crystal	space group	case	theory	remark	result
triclinic C3H9Li2NO7S	P-1	conduction electrons	HSE06 + SOC	The electrons are so heavy that they may hop rather than move in bands, which the calculation assumes	highest power factor normalised by the relaxation time at 300 K 3.1 ×10¹⁰ W/(m K² s); highest power factor normalised by the relaxation time at 600 K 2.6 ×10¹⁰ W/(m K² s); highest power factor normalised by the relaxation time at 900 K 2.3 ×10¹⁰ W/(m K² s)
rock salt hafnium monocarbide	-	conduction electrons	HSE06 + SOC	-	highest power factor normalised by the relaxation time at 300 K 2.6 ×10¹⁰ W/(m K² s); highest power factor normalised by the relaxation time at 600 K 8.6 ×10¹⁰ W/(m K² s); highest power factor normalised by the relaxation time at 900 K 17 ×10¹⁰ W/(m K² s)
t-selenium	-	conduction electrons	HSE06 + SOC	-	(PF/τ)_max (300 K, abs(S) ≥ 100 μV/K) 4.2 ×10¹⁰ W/(m K² s); (PF/τ)_max (600 K, abs(S) ≥ 100 μV/K) 24 ×10¹⁰ W/(m K² s)
triclinic Ca2ZrTiSi2O10	P-1	conduction electrons	HSE06 + SOC	The electrons are so heavy that they may hop rather than move in bands, which the calculation assumes	highest power factor normalised by the relaxation time at 300 K 11 ×10¹⁰ W/(m K² s); highest power factor normalised by the relaxation time at 600 K 11 ×10¹⁰ W/(m K² s); highest power factor normalised by the relaxation time at 900 K 12 ×10¹⁰ W/(m K² s)
rhombohedral SrZn(SeO4)2	R-3	hole carriers	r²SCAN + SOC	The holes are so heavy that they may hop rather than move in bands, which the calculation assumes	highest power factor normalised by the relaxation time at 300 K 23 ×10¹⁰ W/(m K² s); highest power factor normalised by the relaxation time at 600 K 27 ×10¹⁰ W/(m K² s); highest power factor normalised by the relaxation time at 900 K 27 ×10¹⁰ W/(m K² s)
Ba2Se3S	P1	electrons	HSE06 + SOC	-	highest power factor normalised by the relaxation time at 300 K 51 ×10¹⁰ W/(m K² s); highest power factor normalised by the relaxation time at 600 K 85 ×10¹⁰ W/(m K² s); highest power factor normalised by the relaxation time at 900 K 110 ×10¹⁰ W/(m K² s)
Sr2YAlS5	Cmc21	electrons	r²SCAN + SOC	-	highest power factor normalised by the relaxation time at 300 K 3.9 ×10¹⁰ W/(m K² s); highest power factor normalised by the relaxation time at 600 K 11 ×10¹⁰ W/(m K² s); highest power factor normalised by the relaxation time at 900 K 18 ×10¹⁰ W/(m K² s)
cotunnite-type calcium hydride	Pnma	conduction electrons	HSE06 + SOC	-	highest power factor normalised by the relaxation time at 300 K 14 ×10¹⁰ W/(m K² s); highest power factor normalised by the relaxation time at 600 K 39 ×10¹⁰ W/(m K² s); highest power factor normalised by the relaxation time at 900 K 66 ×10¹⁰ W/(m K² s)
orthorhombic BaCu2SiS4	I222	conduction electrons	r²SCAN + SOC	-	(PF/τ)_max (300 K, abs(S) ≥ 100 μV/K) 2.9 ×10¹⁰ W/(m K² s); (PF/τ)_max (600 K, abs(S) ≥ 100 μV/K) 11 ×10¹⁰ W/(m K² s)
stannite Cu2CdSnTe4	-	hole carriers	r²SCAN + SOC	The undoped crystal's own electrons and holes change the coefficient by 10 μV/K or more up to 10¹⁹ per cm³ at 300 K, up to 10²⁰ at 600 K and up to 10²⁰ at 900 K, and the second set's often at heavier doping and lower temperature too. Those values, of which some even have their sign reversed, hang on the gap, and on giving electrons and holes the same relaxation time. r2SCAN usually makes a gap too narrow. HSE06 gives these bands a gap of 0.51 eV	(PF/τ)_max (600 K, abs(S) ≥ 100 μV/K) 15 ×10¹⁰ W/(m K² s); (PF/τ)_max (900 K, abs(S) ≥ 100 μV/K) 35 ×10¹⁰ W/(m K² s)
CsNa3P4O12·4H2O	Imm2	holes	r²SCAN + SOC	The holes are so heavy that they may hop rather than move in bands, which the calculation assumes	highest power factor normalised by the relaxation time at 300 K 3.4 ×10¹⁰ W/(m K² s); highest power factor normalised by the relaxation time at 600 K 3.1 ×10¹⁰ W/(m K² s); highest power factor normalised by the relaxation time at 900 K 3.1 ×10¹⁰ W/(m K² s)
La4O4Se3	Amm2	holes	r²SCAN + SOC	-	highest power factor normalised by the relaxation time at 300 K 55 ×10¹⁰ W/(m K² s); highest power factor normalised by the relaxation time at 600 K 79 ×10¹⁰ W/(m K² s); highest power factor normalised by the relaxation time at 900 K 90 ×10¹⁰ W/(m K² s)
cubic Ni3Ga7	Im-3m	conduction electrons	r²SCAN + SOC	The undoped crystal's own electrons and holes change the coefficient by 10 μV/K or more up to 10²¹ per cm³ at 300 K, up to 10²¹ at 600 K and up to 10²¹ at 900 K, and the second set's often at heavier doping and lower temperature too. Those values hang on the overlap, and on giving electrons and holes the same relaxation time. HSE06 gives these bands no gap	highest power factor normalised by the relaxation time at 300 K 0.81 ×10¹⁰ W/(m K² s); highest power factor normalised by the relaxation time at 600 K 2.5 ×10¹⁰ W/(m K² s); highest power factor normalised by the relaxation time at 900 K 5.1 ×10¹⁰ W/(m K² s)
CdZnGe2As4	I-4	electrons	r²SCAN + SOC	The undoped crystal's own electrons and holes change the coefficient by 10 μV/K or more up to 10¹⁸ per cm³ at 600 K and up to 10¹⁸ at 900 K, and the second set's often at heavier doping and lower temperature too. Those values hang on the gap, and on giving electrons and holes the same relaxation time. r2SCAN usually makes a gap too narrow. HSE06 gives these bands a gap of 0.69 eV	(PF/τ)_max (300 K, abs(S) ≥ 100 μV/K) 0.58 ×10¹⁰ W/(m K² s); (PF/τ)_max (600 K, abs(S) ≥ 100 μV/K) 1.8 ×10¹⁰ W/(m K² s)
Mg2SiO4	P-3m1	electrons	HSE06 + SOC	-	highest power factor normalised by the relaxation time at 300 K 2.7 ×10¹⁰ W/(m K² s); highest power factor normalised by the relaxation time at 600 K 7.5 ×10¹⁰ W/(m K² s); highest power factor normalised by the relaxation time at 900 K 14 ×10¹⁰ W/(m K² s)
tetragonal BaSr2Ti2O7	I4/mmm	conduction electrons	HSE06 + SOC	-	highest power factor normalised by the relaxation time at 300 K 9.3 ×10¹⁰ W/(m K² s); highest power factor normalised by the relaxation time at 600 K 21 ×10¹⁰ W/(m K² s); highest power factor normalised by the relaxation time at 900 K 31 ×10¹⁰ W/(m K² s)